DFT results

We ran r2SCAN+rVV10 on Be9Al2SiC7 (R3m) and found that its total magnetic moment is 0.00 μB per formula unit.

We ran r2SCAN+U on Mg30CoMnO32 (P4/mmm) and found that its total magnetic moment is 2.00 μB per formula unit.

When ScBiSb2 (R-3m) is calculated with r2SCAN+rVV10, the total magnetic moment is 0.00 μB per formula unit.

We ran r²SCAN on Pb2CuMoO6 (C2/c) and found that its total magnetic moment is 0.00 μB per formula unit.

When Si3As4O12 (R3) is calculated with r²SCAN, the total magnetic moment is 0.00 μB per formula unit.

We ran HSE06+D3 on SrGeOTeS (P212121) and found that its total magnetic moment is 0.00 μB per formula unit.

When NaLi2Sr8Cu2Si4Cl5 (R-3m) is calculated with HSEsol, the total magnetic moment is 0.00 μB per formula unit.

We ran r²SCAN on RbSrRu2O8 (C2/m) and found that its total magnetic moment is 3.0 μB per formula unit.